Calculated properties

r²SCAN+rVV10 gives Y3ZnTe (space group C2/m, no. 12) a N(E_F) of 0.54 per eV per atom.

r²SCAN predicts that Sc2ZnGa2 (space group C2/m, no. 12) has a N(E_F) of 0.43 per eV per atom.

r²SCAN+rVV10 gives Hf2SbTe2 (space group P21/m) a N(E_F) of 0.49 per eV per atom.

r²SCAN gives Li2BaIn2Sn2 (space group R-3m, no. 166) a N(E_F) of 0.11 per eV per atom.

r²SCAN gives Pd6Ag5Bi (space group Cmmm) a N(E_F) of 0.30 per eV per atom.

r²SCAN predicts that Pd5Bi (space group Cmme) has a N(E_F) of 0.56 per eV per atom.

r²SCAN predicts that LaPdSn2 (space group Cmcm, no. 63) has a N(E_F) of 0.42 per eV per atom.

r²SCAN+rVV10 gives BaAuBi2 (space group Cmcm, no. 63) a N(E_F) of 0.38 per eV per atom.

r²SCAN predicts that Sr2PdAlO6 (space group R-3m) has a N(E_F) of 0.21 per eV per atom.

r²SCAN gives Sr2PdCuAl4 (space group Amm2, no. 38) a N(E_F) of 0.44 per eV per atom.

r²SCAN gives YAuGa2 (space group Cmcm, no. 63) a N(E_F) of 0.34 per eV per atom.

r²SCAN gives Ti5FeRh4 (space group P4/mmm, no. 123) a N(E_F) of 0.71 per eV per atom.